{"formula": "MoRuGe", "sg": "No. 62", "xc": "r²SCAN", "volume of the unit cell (Z = 4) [Å³]": 177.8}
{"formula": "CdSc2Se4", "sg": "P-42m", "xc": "PBEsol", "volume of the unit cell [Å³]": 199.1, "number of atoms in the cell": 7}
{"formula": "YPd2Al", "sg": "R-3m", "xc": "r²SCAN", "volume of the unit cell (hexagonal axes, 12 atoms) [Å³]": 226.0}
{"formula": "MgZn5O6", "sg": "No. 21", "xc": "rigid-ion Morse (force field)", "volume of the unit cell [Å³]": 281.5, "number of formula units Z": 2}
{"formula": "tin dioxide", "sg": "No. 61", "xc": "HSE06", "volume of the unit cell (24 atoms) [Å³]": 301.4, "volume per atom [Å³]": 12.56}
{"formula": "K3Mg2PbBi3", "sg": "P2/c", "xc": "r2SCAN+rVV10", "volume of the unit cell (18 atoms) [Å³]": 635.8}
{"formula": "Sr2Al7Ge", "sg": "No. 99", "xc": "r²SCAN", "volume of the unit cell [Å³]": 220.0, "number of formula units Z": 1, "volume per atom [Å³]": 22.00}
{"formula": "Mg15ZnGa8P8N32", "sg": "No. 1", "xc": "r2SCANh", "volume of the unit cell [Å³]": 696.3, "number of formula units Z": 1}
{"formula": "CaY2Ag2O5", "sg": "No. 14", "xc": "r²SCAN", "volume of the unit cell [Å³]": 639.6, "number of atoms in the cell": 40, "volume per atom [Å³]": 15.99}
{"formula": "RhIrS3", "sg": "No. 14", "xc": "r2SCAN+rVV10", "volume of the unit cell [Å³]": 313.0, "number of formula units Z": 4, "volume per atom [Å³]": 15.65}
{"formula": "Sr2Bi", "sg": "No. 139", "xc": "PBEsol", "volume of the unit cell (Z = 4) [Å³]": 455.4}
{"formula": "K3Mg2HgF9", "sg": "No. 164", "xc": "r²SCAN", "volume of the unit cell (Z = 1) [Å³]": 214.5}